## Co3FeV2 in C2
PET-OMat-S (machine-learned potential) results
unit cell volume: 138.0 Å³
number of atoms in the cell: 12